Computed values

r²SCAN predicts that the Y5Pb3 (10-12) surface in No. 193 has an E_vac − EF of 3.62 eV.
r²SCAN predicts that the B2 zirconium cobalt (210) surface in No. 221 has an E_vac − EF of 3.92 eV.
r²SCAN gives the NbIr4Al5 (110) surface in No. 123 (6.3 Å film) an E_vac − EF of 4.85 eV.
r²SCAN gives the MgHf2In3 (001) surface in No. 65 (MgIn2-terminated, with Hf2In beneath) an E_vac − EF of 3.99 eV.